DFT results

crystal & space group & theory & remark & result \\
\hline
NbLi$_{3}$O$_{4}$ & Fmm2 & r2SCAN+rVV10 & - & total spin moment 0.00 μB per formula unit \\
CuNiCo$_{4}$ & P$\bar{6}$ & WC & - & total spin moment 7.11 μB/formula unit \\
WFe3P2 & P21/m & r2SCAN & - & magnetic moment per formula unit 0.00 μB \\
Pr2ZnO4 & P42/ncm & HSEsol & 4f moments left out & total spin moment 0.00 μB per formula unit \\
ZnSbAs & I2$_{1}$2$_{1}$2$_{1}$ & HSE06 & - & total spin moment 0.00 μB per formula unit \\
Mn$_{2}$NaF$_{6}$ & P4$_{2}$/mnm & PBE & - & net magnetic moment 9.0 μB per formula unit \\
La3Sc & Pm-3m & r2SCAN+rVV10 & - & total magnetic moment per formula unit 0.00 μB \\
FeMnGdSrO$_{6}$ & P2$_{1}$ & r2SCAN+U & the magnetic order is undecided & magnetic moment per formula unit 15.0 μB \\
FeCl3 & C2/m & r2SCAN & - & magnetic moment per formula unit 0.00 μB \\
ZnNb$_{2}$Ti & P4mm & r2SCAN & - & total magnetic moment 0.00 μB/formula unit \\
CuNi$_{2}$Ir & P4/mmm & PBEsol & other calculations of this phase find no net moment & total spin moment per formula unit 1.23 μB \\
Fe$_{2}$RuSr$_{3}$S$_{9}$ & P$\bar{3}$m1 & r2SCAN & another spin order may be lower & magnetic moment 11.72 μB per formula unit \\
CuGd$_{4}$LiO$_{7}$ & C2/m & PBE+U & - & magnetic moment 0.00 μB/formula unit \\
CdVBr$_{4}$ & C2/m & rVV10 & other calculations of this phase find no net moment & magnetic moment 3.0 μB/formula unit \\
Cs2PtCl2F4 & I4/mmm & r2SCAN+rVV10 & - & magnetic moment per formula unit 0.00 μB \\
Sn$_{8}$Cu$_{7}$Cs & P$\bar{3}$m1 & LDA & - & total spin moment 0.00 μB per formula unit \\
LiOH·2H$_{2}$O & Pm & r2SCAN+D4 & - & magnetic moment 0.00 μB per formula unit \\
Ti$_{2}$BiKO$_{6}$ & I4mm & r2SCAN & - & net moment per formula unit 0.00 μB \\
Re$_{3}$W$_{6}$Ti & P4/mmm & PBEsol & - & magnetic moment 0.00 μB/formula unit \\
L12 GaFe$_{3}$ & Pm$\bar{3}$m & PBE & - & net magnetic moment per f.u. 7.07 μB \\
NiCdO$_{2}$ & Fd$\bar{3}$m & r2SCAN+U & - & total magnetic moment 0.00 μB per formula unit \\
NaSbTe$_{2}$ & R$\bar{3}$m & r2SCAN+rVV10 & - & magnetic moment 0.00 μB/formula unit \\
CdCl2-type NiI$_{2}$ & - & r2SCAN0 & in its own antiferromagnetic order & net moment per formula unit 0.00 μB \\
HfSnO3 & R-3c & r2SCAN+rVV10 & - & net magnetic moment 0.00 μB/formula unit \\
CuY$_{2}$LiTe$_{4}$ & Pmc2$_{1}$ & r2SCAN & - & total spin moment per formula unit 0.00 μB \\
Fe16Al4Ge3O32 & P1 & HSE06 & the magnetic order is undecided & net magnetic moment 62.00 μB/formula unit \\
NbCu$_{5}$O$_{4}$ & P1 & r2SCAN & - & total spin moment per formula unit 0.00 μB \\
CaAs$_{2}$O$_{6}$ & P$\bar{3}$1m & HSE06 & - & total spin moment 0.00 μB per formula unit \\
CuCd(SeO3)2 & P21/c & B3LYP & in its own antiferromagnetic order & net moment 0.00 μB/formula unit \\
Cu$_{2}$KF$_{5}$ & Pmc2$_{1}$ & r2SCAN & - & total magnetic moment 0.00 μB per formula unit \\
Sc2Te3 & Fddd & r2SCAN+rVV10 & - & total magnetic moment 0.00 μB per formula unit \\
AlCo$_{4}$Mn$_{3}$C & Pmmm & r2SCAN & - & net moment 13.40 μB/formula unit \\